formula, symmetry, system, functional, remark, formation energy from the elements [eV/atom], lab value
Na2ScInCl6, R3, R3 order with 38% unlike pairs, DFT-r2SCAN, doubtful: it includes the strain energy of another functional's geometry, -1.98, -
K2TeI4Cl2, C2/m, -, r2SCAN+rVV10, -, -1.06, -
rock-salt RbCl, Fm-3m, -, vdW-DF3-opt2, -, -2.13, "formation enthalpy = -435.4 kJ/mol (B1, 298.15 K)"
SrAg₅In, "I4̄m2, No. 119", -, DFT-HSE06, doubtful: it includes the strain energy of another functional's geometry, -0.20, -
SnSi₆, "P2₁/m, No. 11", -, DFT-r2SCAN, -, 0.04, -
SnGeAs4Se8, -, sheet, vdW-DF3-opt2, doubtful: it includes the strain energy of another functional's geometry, -0.13, -
Y₂IrPtAl₄, "Amm2, No. 38", -, DFT-r2SCAN, -, -1.00, -
MgCr₂O₄, "Cmcm, No. 63", -, r2SCAN0, -, -2.68, "MgCr2O4 (spinel, Fd-3m): formation enthalpy = -1777.8 kJ/mol, or -2.6322 eV/atom (298 K)"
KRuIrO₆, "P312, No. 149", -, DFT-r2SCAN, -, -1.10, -
Zn₂CdGe₃As₆, "C2, No. 5", -, DFT-PBEsol, -, -0.06, -
GaAlPSb, "Pmc2₁, No. 26", -, DFT-r2SCAN, -, -0.38, -
HfTaN, "C2/m, No. 12", -, DFT-r2SCAN, -, -1.21, -
LaPt2P2, I4/mmm, -, DFT-r2SCAN, -, -1.15, -
Ni₃P, "I4̄, No. 82", -, DFT-r2SCAN, -, -0.44, formation enthalpy = -50.2 kcal/mol (298 K)
Al₉O₁₂(NO₂)F₂, "P1, No. 1", -, r2SCAN+rVV10, -, -3.07, -
CeBr₂Cl, "P2₁/m, No. 11", -, r2SCAN+U, -, -2.41, -
MgZrTe₃, "Fddd, No. 70", -, r2SCAN+rVV10, -, -0.97, -
Th₄Pd₁₅Cd, "P4/mmm, No. 123", -, DFT-r2SCAN, -, -0.85, -
CaLa₃In₂, "Pmma, No. 51", -, DFT-r2SCAN, -, -0.53, -
Cu2Fe2Ge4O13, P21/m, -, r2SCAN+U, -, -1.63, -
Pt₄NiAg, "P4/mmm, No. 123", -, DFT-HSE06, doubtful: it includes the strain energy of another functional's geometry, -0.14, -
(Ta₀.₇₅Ti₀.₂₅)₂AlC, "P6₃/mmc, No. 194", random substitutional alloy, DFT-r2SCAN, -, -0.67, -
CuMgMo₂N₃, "Pc, No. 7", -, DFT-r2SCAN, -, -0.72, -
Sc2CrCo9, P4/mmm, -, mBEEF, doubtful: it includes the strain energy of another functional's geometry, -0.05, -